Computed values

Crystal & Theory & Result \\
\hline
film of PdSb2(110) on RbO(011) & r²SCAN+rVV10 & minimum interfacial distance 3.37 Å; dipole potential step across the interface 2.79 eV \\
P6/mmm VB2(10-11) on P63mc BeO(10-10) & r²SCAN+rVV10 & minimum interfacial distance 1.64 Å; dipole potential step across the interface 0.919 eV \\
film of SiO2(110) (I-42d) on Sr2ZnN2(110) & r²SCAN+rVV10 & minimum interfacial distance 1.74 Å \\
film of W5Si3(110) on SrV2O6(001) & r²SCAN+rVV10 & minimum interfacial distance 1.74 Å; dipole potential step across the interface 0.00 eV \\
film of Pt(111) on CaH2(100) & r²SCAN+rVV10 & minimum interfacial distance 1.57 Å; dipole potential step across the interface 2.22 eV \\
film of PdTe(0001) on V2O5(001) & r²SCAN+rVV10 & minimum interfacial distance 2.87 Å \\
film of Ta2N(10-10) on InGaZnO4(11-20) & r²SCAN+rVV10 & minimum interfacial distance 1.90 Å; dipole potential step across the interface 0.299 eV \\
film of V2B3(010) on SrHfO3(010) & r²SCAN+rVV10 & minimum interfacial distance 1.96 Å; dipole potential step across the interface 0.795 eV \\
C2/m CuAl(001) on Pnma CaSnO3(010) & r²SCAN+rVV10 & minimum interfacial distance 1.75 Å; dipole potential step across the interface -0.13 eV \\
C2/m TaSb2(10-1) on Pnma Rb2ZnCl4(001) & r²SCAN+rVV10 & minimum interfacial distance 3.54 Å; dipole potential step across the interface 0.29 eV \\
film of Ti2C(110) on CaO(100) & r²SCAN+rVV10 & minimum interfacial distance 1.99 Å; dipole potential step across the interface 2.24 eV \\
P3221 SiO2(01-11) on Fd-3m C(110) & r²SCAN+rVV10 & minimum interfacial distance 1.41 Å \\